With r2SCAN, we obtain for FeIrPtTe$_{5}$ (P3m1) (element: Fe) a range of the isomer shifts of ⁵⁷Fe's sites of 0.00 mm/s and a quadrupole splitting of ⁵⁷Fe of 0.69 mm/s.